{"formula": "AgRh2Sr6", "sg": "P-31m, no. 162", "xc": "PBEsol", "unit cell volume (9 atoms) [Å³]": 334.0, "volume per atom [Å³]": 37.11}